DFT results

hexagonal FeNiP (space group P-62m) by TPSS (remark: other calculations of this phase find no net moment) -> magnetic moment per formula unit 1.24 μB
monoclinic KCuCoF7 (space group Pc) by r2SCAN+U -> magnetic moment per formula unit 0.00 μB
tetragonal CaZnAsF (space group P4/nmm) by r2SCAN -> magnetic moment per formula unit 0.00 μB
tetragonal Ti5Ag3 (space group P-4m2) by PBEsol (remark: another spin order may be lower) -> magnetic moment per formula unit 1.13 μB
orthorhombic LaInO3 by r2SCAN -> magnetic moment per formula unit 0.00 μB
trigonal Mn4Ta2O9 (space group P-3c1) by r2SCAN -> magnetic moment per formula unit 0.00 μB
trigonal Rb3NaMo2O8 (space group P-3m1) by r2SCAN -> magnetic moment per formula unit 0.00 μB
hexagonal BiB3S6 (space group P-6c2) by r2SCAN+rVV10 -> magnetic moment per formula unit 0.00 μB
LiBe2F5 (space group C2/c) by r2SCAN+rVV10 -> magnetic moment per formula unit 0.00 μB
monoclinic Pt3P3S3Cl (space group Cc) by r2SCAN -> magnetic moment per formula unit 0.00 μB
orthorhombic ReCo2Ir (space group Cmcm) by r2SCAN -> magnetic moment per formula unit 0.00 μB
ε-In2S3 by r2SCAN+rVV10 -> magnetic moment per formula unit 0.00 μB
monoclinic Sr2Ga3Si4 (space group Cm) by r2SCAN -> magnetic moment per formula unit 0.00 μB
rhombohedral GaC3 (space group R-3m) by r2SCAN -> magnetic moment per formula unit 0.00 μB
Ce5AmP6 (space group C2/m) by r2SCAN+rVV10 -> magnetic moment per formula unit 0.00 μB
hexagonal ErSi2 (space group P6/mmm) by PBEsol (remark: another spin order may be lower) -> magnetic moment per formula unit 2.20 μB